Computed values

Compound & Symmetry & System & measured & Theory & Remark & Result \\
\hline
SrBiO2(NO3) & Cm & - & - & DFT-r2SCAN & - & S$_{vib}$ at 50 K 27.2 J/(mol K); S$_{vib}$ at 100 K 72.8 J/(mol K); S$_{vib}$ at 200 K 144.8 J/(mol K); S$_{vib}$ at 298 K 198.4 J/(mol K); S$_{vib}$ at 600 K 311.2 J/(mol K); S$_{vib}$ at 1000 K 404.8 J/(mol K) \\
NaTlN & C2/m & - & - & DFT-r2SCAN & - & hull distance 45 meV/atom; atomisation energy per atom 2.74 eV atom⁻¹; density of states at the Fermi energy 0.32 per eV per atom; unrenormalized Sommerfeld coefficient γ$_0$ 2.28 mJ/(mol K²); density 6.37 g/cm³; DFT+SOC formation energy -0.116 eV atom⁻¹ \\
V$_2$CAs MAX phase & - & - & Sommerfeld coefficient = 11.68 mJ/(mol K²) (MAX phase, low-temperature heat capacity), density = 6.63 g/cm³ (theoretical density from lattice parameters) & DFT-r2SCAN & - & hull distance 12 meV/atom; atomisation energy per atom 5.58 eV atom⁻¹; density of states at the Fermi energy 0.59 per eV per atom; unrenormalized Sommerfeld coefficient γ$_0$ 5.52 mJ/(mol K²); density 6.66 g/cm³ \\
Ag$_2$PdP$_2$O$_7$ & C2/c & - & - & DFT-r2SCAN & - & heat capacity C$_v$ at 50 K 62 J/(mol K); heat capacity C$_v$ at 100 K 109 J/(mol K); heat capacity C$_v$ at 200 K 170 J/(mol K); heat capacity C$_v$ at 298 K 209 J/(mol K); heat capacity C$_v$ at 600 K 264 J/(mol K); heat capacity C$_v$ at 1000 K 284 J/(mol K) \\
HNiTe2 & Pmn21 & - & - & PBEsol+DMFT & - & γ 3.168 mJ/(mol K²) \\
Zr$_3$CoAl$_2$C & Fd$\bar{3}$m & - & - & DFT-r2SCAN & - & hull distance 0.0 meV/atom; atomisation energy per atom 5.91 eV atom⁻¹; density of states at the Fermi energy 0.60 per eV per atom; unrenormalized Sommerfeld coefficient γ$_0$ 9.87 mJ/(mol K²); density 6.00 g/cm³ \\
SrMg22Zn6 & Fm-3m & - & - & DFT-r2SCAN & - & hull distance 61 meV/atom; atomisation energy per atom 1.68 eV atom⁻¹; density of states at the Fermi energy 0.39 per eV per atom; unrenormalized Sommerfeld coefficient γ$_0$ 26.7 mJ/(mol K²); density 2.61 g/cm³ \\
Rb$_3$CdSn$_4$ & Pmmn & - & - & DFT-r2SCAN & - & hull distance 19 meV/atom; atomisation energy per atom 2.33 eV atom⁻¹; density of states at the Fermi energy 0.30 per eV per atom; unrenormalized Sommerfeld coefficient γ$_0$ 5.60 mJ/(mol K²); density 4.31 g/cm³; DFT+SOC formation energy -0.282 eV atom⁻¹ \\
Ni$_8$GaGe$_2$ & C2/m & - & - & DFT-r2SCAN & - & hull distance 72 meV/atom; atomisation energy per atom 4.54 eV atom⁻¹; density of states at the Fermi energy 0.72 per eV per atom; unrenormalized Sommerfeld coefficient γ$_0$ 18.7 mJ/(mol K²); density 9.14 g/cm³ \\
ZnNiSb2 & P-3m1 & on the lattice of AuNiSb2 & - & PBEsol+DMFT & - & γ 4.164 mJ/(mol K²) \\
WRu2P & P4/mmm & - & - & DFT-r2SCAN & - & hull distance 124 meV/atom; atomisation energy per atom 6.22 eV atom⁻¹; density of states at the Fermi energy 0.39 per eV per atom; unrenormalized Sommerfeld coefficient γ$_0$ 3.68 mJ/(mol K²); density 12.91 g/cm³; DFT+SOC formation energy -0.227 eV atom⁻¹ \\
La$_3$Ni$_2$Zn$_2$Si$_4$ & Immm & - & - & DFT-r2SCAN & - & hull distance 21 meV/atom; atomisation energy per atom 4.61 eV atom⁻¹; density of states at the Fermi energy 0.57 per eV per atom; unrenormalized Sommerfeld coefficient γ$_0$ 14.9 mJ/(mol K²); density 6.03 g/cm³ \\
Mn$_3$RhS$_6$ & R$\bar{3}$ & - & - & DFT-r2SCAN & - & heat capacity C$_v$ at 50 K 49 J/(mol K); heat capacity C$_v$ at 100 K 128 J/(mol K); heat capacity C$_v$ at 200 K 203 J/(mol K); heat capacity C$_v$ at 298 K 227 J/(mol K); heat capacity C$_v$ at 600 K 243 J/(mol K); heat capacity C$_v$ at 1000 K 247 J/(mol K) \\
InMo$_6$Se$_8$ Chevrel phase & - & - & - & DFT-r2SCAN & - & hull distance 32 meV/atom; atomisation energy per atom 4.34 eV atom⁻¹; density of states at the Fermi energy 0.63 per eV per atom; unrenormalized Sommerfeld coefficient γ$_0$ 22.2 mJ/(mol K²); density 6.74 g/cm³ \\
CaScZn$_{10}$ & Pmmm & - & - & DFT-r2SCAN & - & hull distance 14 meV/atom; atomisation energy per atom 2.00 eV atom⁻¹; density of states at the Fermi energy 0.32 per eV per atom; unrenormalized Sommerfeld coefficient γ$_0$ 9.1 mJ/(mol K²); density 6.28 g/cm³ \\
amorphous tantalum barium titanium germanium oxide (Ba/(Ta+Ba+Ti+Ge) = 0.19, Ti/(Ta+Ba+Ti+Ge) = 0.17, Ge/(Ta+Ba+Ti+Ge) = 0.12) & - & - & - & r2SCAN+rVV10 & a learned potential made the glass & vibrational contribution to the entropy at 300 K 2.57 k_B per atom; energy of zero-point motion 69.5 meV/atom \\
Zr$_{12}$TiIn$_3$ & P4/mmm & - & - & DFT-r2SCAN & - & hull distance 24 meV/atom; atomisation energy per atom 5.21 eV atom⁻¹; density of states at the Fermi energy 0.92 per eV per atom; unrenormalized Sommerfeld coefficient γ$_0$ 34.7 mJ/(mol K²); density 6.94 g/cm³ \\
Mn2AlCoC4 & C2 & - & - & PBEsol+DMFT & - & γ 18.152 mJ/(mol K²) \\
hexagonal Co$_2$Ge & P6$_3$/mmc & - & - & PBEsol+DMFT & - & γ 13.248 mJ/(mol K²) \\
ZnIn$_8$Sn$_2$ & C2/m & - & - & DFT-r2SCAN & - & atomisation energy per atom 2.40 eV atom⁻¹; density of states at the Fermi energy 0.39 per eV per atom; unrenormalized Sommerfeld coefficient γ$_0$ 10.1 mJ/(mol K²); density 7.16 g/cm³; DFT+SOC formation energy 0.072 eV atom⁻¹ \\
GePN$_3$ & P2$_1$ & - & - & DFT-r2SCAN & - & S$_{vib}$ at 50 K 2.0 J/(mol K); S$_{vib}$ at 100 K 11.0 J/(mol K); S$_{vib}$ at 200 K 36.5 J/(mol K); S$_{vib}$ at 298 K 62.0 J/(mol K); S$_{vib}$ at 600 K 125.0 J/(mol K); S$_{vib}$ at 1000 K 181.5 J/(mol K) \\
TiPtSi & Pnma & - & - & DFT-PBEsol & - & lowest optical-branch frequency at the BZ center (negative for an imaginary mode) 78.58 1/cm; coefficient of linear expansion at 300 K averaged over the three principal axes 7.561 ×10⁻⁶ K⁻¹; Grüneisen γ(300 K) 1.850; heat capacity C$_p$ at 300 K 67.02 J/(mol K); S at 298.15 K 80.07 J/(mol K) \\
La3P2Se & P-3m1 & - & - & r2SCAN+rVV10 & - & hull distance 0.0 meV/atom; atomisation energy per atom 5.79 eV atom⁻¹; density of states at the Fermi energy 0.26 per eV per atom; unrenormalized Sommerfeld coefficient γ$_0$ 3.72 mJ/(mol K²); density 5.55 g/cm³ \\
KMoSbO$_5$ & P2$_1$/c & - & - & DFT-r2SCAN & - & S$_{vib}$ at 50 K 26.4 J/(mol K); S$_{vib}$ at 100 K 72.8 J/(mol K); S$_{vib}$ at 200 K 150.4 J/(mol K); S$_{vib}$ at 298 K 208.8 J/(mol K); S$_{vib}$ at 600 K 328.8 J/(mol K); S$_{vib}$ at 1000 K 425.6 J/(mol K) \\
CaAl$_2$Te$_4$ & I422 & - & - & DFT-r2SCAN & - & S at 298.15 K 281.26 J/(mol K) \\
ScRh6SiP3 & P-6 & - & - & DFT-r2SCAN & - & hull distance 5 meV/atom; atomisation energy per atom 5.68 eV atom⁻¹; density of states at the Fermi energy 0.57 per eV per atom; unrenormalized Sommerfeld coefficient γ$_0$ 14.7 mJ/(mol K²); density 8.43 g/cm³ \\
LaPt$_3$Si & P4mm & - & Sommerfeld coefficient = 9 mJ/(mol K²) (specific heat) & r2SCAN with the coupling to phonons & - & electronic heat capacity coefficient γ$_{el}$ (r2SCAN functional) 11.62 mJ/(mol K²) \\
Rh$_3$AsP & I2$_1$2$_1$2$_1$ & - & - & PBEsol+DMFT & - & γ 6.315 mJ/(mol K²) \\
RuBi$_2$O$_6$ & C2/m & -0.8% (100) biaxial strain & - & PBEsol+DMFT & - & γ 5.913 mJ/(mol K²) \\
Rh$_3$Cu & P4/mmm & - & - & PET-OMAD-S (machine-learned potential) & - & lowest optical-branch frequency at the BZ center (negative for an imaginary mode) 131.2 1/cm; coefficient of linear expansion at 300 K averaged over the three principal axes 8.861 ×10⁻⁶ K⁻¹; Grüneisen γ(300 K) 2.225; heat capacity C$_p$ at 300 K 95.16 J/(mol K); S at 298.15 K 120.92 J/(mol K) \\
La$_3$Pd$_4$Cu$_2$ & C2/m & - & - & DFT-r2SCAN & - & hull distance 31 meV/atom; atomisation energy per atom 4.65 eV atom⁻¹; density of states at the Fermi energy 0.38 per eV per atom; unrenormalized Sommerfeld coefficient γ$_0$ 8.10 mJ/(mol K²); density 8.17 g/cm³ \\
LaAl3Ge3 & R-3 & - & - & DFT-r2SCAN & - & hull distance 9 meV/atom; atomisation energy per atom 4.15 eV atom⁻¹; density of states at the Fermi energy 0.04 per eV per atom; unrenormalized Sommerfeld coefficient γ$_0$ 0.70 mJ/(mol K²); density 4.41 g/cm³ \\